When monoclinic potassium dithioferrate in C2/c is calculated with r²SCAN + SOC, the MAE is 0.028 meV per magnetic atom.